| formula | space group | functional | result |
|---|---|---|---|
| trigonal As2Br9Rb3 | P-3m1, No. 164 | r2SCAN+rVV10 | m*_DOS (electrons) 0.38 m0; effective conduction band density of states (300 K) 6e+18 cm⁻³; gap to the next-higher conduction band 0.71 eV; effective mass of holes 1.0 m0; mh* (DOS) 2.7 m0; NV (300 K) 1.1e+20 cm⁻³ |
| CeAl(BO3)2 | R-3 | r2SCAN+U | m*_DOS (electrons) 3.5 m0; effective conduction band density of states (300 K) 1.6e+20 cm⁻³; separation between the lowest conduction band and the next one of the same spin 0.12 eV; energy distance to the bottom of the conduction band of opposite spin 0.69 eV; mh* (DOS) 24 m0; NV (300 K) 3e+21 cm⁻³ |